DFT results

[PET-OMat-S (machine-learned potential)] Hf2ZrSi2N5 (space group I4/mmm): unit cell volume (Z = 2) = 217.8 Å³